Calculated properties

According to rigid-ion Morse (force field), Mg₅ZnO₆ (No. 123) has a conventional cell volume (12 atoms) of 113.4 Å³ and a volume per atom of 9.450 Å³.